First-principles data

r²SCAN gives antiperovskite TlCa₃N an unscreened Drude plasma energy of 3.78 eV, a lowest plasmon excitation energy of 7.45 eV, an α_s (opaque sample) of 60 %, a T_lum (film thickness 10 nm) of 60 % and a ⟨ε_2^inter⟩ (800–2500 nm) of 9.7.
r²SCAN predicts that Ga₂Rh₅HfY₂ [P4/mbm, #127] has an unscreened Drude plasma energy of 3.81 eV, a smallest principal Drude plasma energy ħω_p of 2.30 eV, a lowest plasmon excitation energy of 12.98 eV, a plasmonic FOM (−Re ε/Im ε) at 633 nm of 0.05, an α_s (opaque sample) of 43 % and a T_lum (film thickness 10 nm) of 34 %.
r²SCAN predicts that LaNiIrGa2 [P4/nmm] has an unscreened Drude plasma energy of 3.76 eV, a smallest principal Drude plasma energy ħω_p of 3.00 eV, a lowest plasmon excitation energy of 13.39 eV, an α_s (opaque sample) of 41 %, a T_lum (film thickness 10 nm) of 20 % and a hyperbolic window width of 0.00 eV.
r²SCAN predicts that 4H-gold has an unscreened Drude plasma energy of 8.98 eV, a smallest principal Drude plasma energy ħω_p of 8.86 eV, a plasmonic FOM (−Re ε/Im ε) at 633 nm of 3.4, an α_s (opaque sample) of 21 %, a T_lum (film thickness 10 nm) of 51 % and a hyperbolic window width of 0.00 eV. Measurements on Au (Fm-3m) find a plasma energy of 9 eV.